Q: What does r2SCAN give for La2CCl in No. 166?
A: The distance between the nearest lanthanum and carbon atoms is 2.65 Å and the distance between the nearest lanthanum and chlorine atoms is 3.16 Å.

Task: estimate the r2SCAN result for Ca5NpN5 in No. 12.
Answer: distance between the nearest neptunium and nitrogen atoms 2.13 Å and distance between the nearest calcium and nitrogen atoms 2.41 Å

Q: What does r2SCAN give for HfPd2Pt5 in Fmmm?
A: The distance between the nearest palladium and platinum atoms is 2.79 Å and the distance between the nearest hafnium and platinum atoms is 2.80 Å.

Task: estimate the r2SCAN+rVV10 result for MgCd2I6 in No. 12.
Answer: distance between the nearest magnesium and iodine atoms 2.93 Å and distance between the nearest cadmium and iodine atoms 2.99 Å

Q: What does r2SCAN+U+rVV10 give for C12H22Cl2CoN2O12 in No. 2?
A: The distance between the nearest cobalt and oxygen atoms is 2.08 Å.

Q: What does r2SCAN give for Pd2PtGe2 in No. 36?
A: The distance between the nearest palladium and germanium atoms is 2.52 Å and the distance between the nearest platinum and germanium atoms is 2.52 Å.

Task: estimate the r2SCAN result for NaEuTiNbO6F in No. 74.
Answer: distance between the nearest titanium and oxygen atoms 1.95 Å, distance between the nearest niobium and oxygen atoms 1.98 Å, distance between the nearest sodium and fluorine atoms 2.18 Å and distance between the nearest europium and fluorine atoms 2.27 Å

Q: What does r2SCAN give for LaPdAgSi2 in I-4m2?
A: The shortest Si–Si distance is 2.37 Å, the distance between the nearest silver and silicon atoms is 2.55 Å, the distance between the nearest palladium and silicon atoms is 2.55 Å and the distance between the nearest lanthanum and silicon atoms is 3.26 Å.